DFT results

compound; space group; case; functional; remark; result
HfZrO₄; Pc; complex of an yttrium dopant on a hafnium site and an aluminum dopant on a zirconium site, an ordered alloy; HSE; "the host may rearrange around Al_Zr–Y_Hf(+1); the host may rearrange around Al_Zr(+1)"; binding energy (positive if they attract) (Al_Zr(+1) + Y_Hf(0) → Al_Zr–Y_Hf(+1)) 1.35 eV
wurtzite GaN; P63mc; Be on Ga's site next to interstitial F; HSE; "Be_Ga–F_i(+1) can rearrange into a lower defect; Be_Ga–F_i can rearrange into a lower defect; F_i can rearrange into a lower defect"; binding energy (positive if they attract) (Be_Ga(0) + F_i(+1) → Be_Ga–F_i(+1)) 1.55 eV
alpha-Al₂O₃; R3̄c; complex of a lanthanum dopant on an aluminum site and a germanium dopant on an aluminum site; HSE; -; "binding energy (positive if they attract) (Ge_Al(+1) + La_Al(+2) → Ge_Al–La_Al(+3)) -0.30 eV; binding energy (positive if they attract) (Ge_Al(+1) + La_Al(+1) → Ge_Al–La_Al(+2)) 0.01 eV; binding energy (positive if they attract) (Ge_Al(+1) + La_Al(0) → Ge_Al–La_Al(+1)) 0.32 eV; binding energy (positive if they attract) (Ge_Al(-1) + La_Al(0) → Ge_Al–La_Al(-1)) 0.27 eV"
m-HfO₂; -; complex of a tin dopant on a hafnium site and a lanthanum dopant on a hafnium site; HSE; the host may rearrange around La_Hf(+2); binding energy (positive if they attract) (Fermi level at the host's own trapped hole's level) 0.37 eV
α-quartz SiO₂; P3₂21; complex of an oxygen-site vacancy and a fluorine dopant on an oxygen site; PBE0; -; "binding energy (positive if they attract) (F_O(+1) + v_O(0) → F_O–v_O(+1)) 0.23 eV; binding energy (positive if they attract) (F_O(-1) + v_O(0) → F_O–v_O(-1)) 0.21 eV"
wurtzite ZnO; -; complex of a zinc interstitial and a silver dopant on a zinc site; HSE; -; "binding energy (positive if they attract) (Fermi level at the valence band's top) 0.62 eV; binding energy (positive if they attract) (Fermi level at mid-gap) 2.04 eV; binding energy (positive if they attract) (Fermi level at the conduction band's bottom) 2.04 eV; binding energy (positive if they attract) (between neutral defects) 3.43 eV"
InGaZnO₄; P2/m; complex of a tin dopant on an indium site and a lithium dopant on a zinc site, an ordered alloy; PBE0; -; "binding energy (positive if they attract) (Li_Zn(+1) + Sn_In(+1) → Li_Zn–Sn_In(+2)) -0.14 eV; binding energy (positive if they attract) (Li_Zn(0) + Sn_In(+1) → Li_Zn–Sn_In(+1)) -0.06 eV; binding energy (positive if they attract) (Li_Zn(-1) + Sn_In(+1) → Li_Zn–Sn_In(0)) 0.35 eV"
bixbyite Y₂O₃; -; complex of an interstitial hydrogen atom and a fluorine dopant on an oxygen site; HSE; -; "binding energy (positive if they attract) (Fermi level at the host's own trapped hole's level) -0.25 eV; binding energy (positive if they attract) (Fermi level at mid-gap) -0.25 eV; binding energy (positive if they attract) (Fermi level at the conduction band's bottom) -0.28 eV; binding energy (positive if they attract) (between neutral defects) 3.71 eV"
4H-SiC; -; complex of a nitrogen dopant on a carbon site and a beryllium dopant on a silicon site; HSE; -; "binding energy (positive if they attract) (Fermi level at the valence band's top) 0.82 eV; binding energy (positive if they attract) (Fermi level at mid-gap) 1.81 eV; binding energy (positive if they attract) (Fermi level at the conduction band's bottom) 1.81 eV; binding energy (positive if they attract) (between neutral defects) 3.96 eV"
β-Si₃N₄; -; complex of a germanium dopant on a silicon site and a boron dopant on a silicon site; r²SCAN; -; "binding energy (positive if they attract) (B_Si(0) + Ge_Si(0) → B_Si–Ge_Si(0)) 0.16 eV; binding energy (positive if they attract) (B_Si(-1) + Ge_Si(0) → B_Si–Ge_Si(-1)) 0.12 eV"
ZB InP; -; complex of an interstitial hydrogen atom and a nitrogen dopant on a phosphorus site; HSE; -; "binding energy (positive if they attract) (Fermi level at the valence band's top) 1.25 eV; binding energy (positive if they attract) (Fermi level at mid-gap) 1.25 eV; binding energy (positive if they attract) (Fermi level at the conduction band's bottom) 1.25 eV; binding energy (positive if they attract) (between neutral defects) 1.30 eV"
β-Ga2O3; C2/m; Ge on Ga's site next to Zr on Ga's site; PBE0; -; binding energy (positive if they attract) (Ge_Ga(+1) + Zr_Ga(+1) → Ge_Ga–Zr_Ga(+2)) -0.32 eV
zinc-blende ZnSe; -; complex of a zinc-site vacancy and an indium dopant on a zinc site; HSE; -; "binding energy (positive if they attract) (In_Zn(+1) + v_Zn(-1) → In_Zn–v_Zn(0)) 0.57 eV; binding energy (positive if they attract) (In_Zn(+1) + v_Zn(-2) → In_Zn–v_Zn(-1)) 0.85 eV"
bixbyite In₂O₃; -; complex of a nitrogen dopant on an oxygen site and a gallium dopant on an indium site; HSE; -; "binding energy (positive if they attract) (Fermi level at mid-gap) 0.99 eV; binding energy (positive if they attract) (Fermi level at the conduction band's bottom) -0.02 eV; binding energy (positive if they attract) (between neutral defects) 0.11 eV"
zinc-blende GaP; F-43m; N on P's site next to a vacancy of P; HSE; "N_P–v_P(-3) can rearrange into a lower defect; N_P–v_P can rearrange into a lower defect; v_P(-3) can rearrange into a lower defect; v_P can rearrange into a lower defect; a lower state of v_P(-3) may be missing"; binding energy (positive if they attract) (N_P(0) + v_P(-3) → N_P–v_P(-3)) 0.39 eV
HfSiO₄; I4₁/amd; complex of a boron dopant on a silicon site and an aluminum dopant on a silicon site; HSE; Al_Si–B_Si can rearrange into a lower defect; "binding energy (positive if they attract) (Fermi level at mid-gap) -0.26 eV; binding energy (positive if they attract) (Fermi level at the conduction band's bottom) -0.26 eV; binding energy (positive if they attract) (between neutral defects) 0.73 eV"
C; Fd-3m; interstitial H next to interstitial H; r²SCAN; -; binding energy (positive if they attract) (H_i(0) + H_i(0) → H_i–H_i(0)) 2.27 eV
ZrSiO4; I41/amd; N on O's site next to N on O's site; r²SCAN; -; "binding energy (positive if they attract) (N_O(0) + N_O(+1) → N_O–N_O(+1)) 2.35 eV; binding energy (positive if they attract) (N_O(0) + N_O(0) → N_O–N_O(0)) 1.19 eV; binding energy (positive if they attract) (N_O(-1) + N_O(-1) → N_O–N_O(-2)) -0.34 eV"
diamond cubic Si; Fd3̄m; complex of a selenium substitutional and a boron substitutional; HSE; -; "binding energy (positive if they attract) (B_Si(-1) + Se_Si(+2) → B_Si–Se_Si(+1)) 0.72 eV; binding energy (positive if they attract) (B_Si(-1) + Se_Si(+1) → B_Si–Se_Si(0)) 0.38 eV"
zinc-blende SiGe; -; complex of a phosphorus dopant on a germanium site and a phosphorus dopant on a germanium site, an ordered alloy; HSE; P_Ge–P_Ge can rearrange into a lower defect; "binding energy (positive if they attract) (P_Ge(+1) + P_Ge(+1) → P_Ge–P_Ge(+2)) -0.33 eV; binding energy (positive if they attract) (P_Ge(+1) + P_Ge(+1) + e⁻ → P_Ge–P_Ge(+1)) -0.07 eV"
hexagonal La₂O₃; P3̄m1; complex of an interstitial hydrogen atom and a lanthanum-site vacancy; HSE; "the host may rearrange around v_La–H_i(0); the host may rearrange around v_La(0)"; binding energy (positive if they attract) (between neutral defects) 5.05 eV
rutile SnO₂; -; complex of an antimony dopant on a tin site and a fluorine dopant on an oxygen site; HSE; -; "binding energy (positive if they attract) (Fermi level at the valence band's top) -0.62 eV; binding energy (positive if they attract) (Fermi level at mid-gap) -0.62 eV; binding energy (positive if they attract) (Fermi level at the conduction band's bottom) -0.62 eV; binding energy (positive if they attract) (between neutral defects) -0.62 eV"
2H-MoS₂; P6₃/mmc; complex of a tantalum dopant on a molybdenum site and an oxygen dopant on a sulfur site; HSE; -; binding energy (positive if they attract) (O_S(0) + Ta_Mo(-1) → O_S–Ta_Mo(-1)) 0.29 eV
Cu₂O; Pn3̄m; complex of a copper-site vacancy and a magnesium dopant on a copper site; r²SCAN; -; binding energy (positive if they attract) (Mg_Cu(+1) + v_Cu(-1) → Mg_Cu–v_Cu(0)) 1.94 eV
ZnTe; F-43m; vacancy of Te next to interstitial H; HSE; "v_Te–H_i can rearrange into a lower defect; v_Te can rearrange into a lower defect"; binding energy (positive if they attract) (v_Te(0) + H_i(+1) → v_Te–H_i(+1)) 2.09 eV
wurtzite AlN; P6₃mc; complex of a zirconium dopant on an aluminum site and a germanium dopant on an aluminum site; HSE; -; "binding energy (positive if they attract) (Ge_Al(+1) + Zr_Al(+1) → Ge_Al–Zr_Al(+2)) -0.55 eV; binding energy (positive if they attract) (Ge_Al(-1) + Zr_Al(+1) → Ge_Al–Zr_Al(0)) 1.20 eV; binding energy (positive if they attract) (Ge_Al(-1) + Zr_Al(0) → Ge_Al–Zr_Al(-1)) 1.30 eV"
zinc-blende CdTe; -; complex of an indium dopant on a cadmium site and an indium dopant on a cadmium site; HSE; -; "binding energy (positive if they attract) (In_Cd(+1) + In_Cd(+1) → In_Cd–In_Cd(+2)) -0.30 eV; binding energy (positive if they attract) (In_Cd(+1) + In_Cd(+1) + 2 e⁻ → In_Cd–In_Cd(0)) -0.23 eV"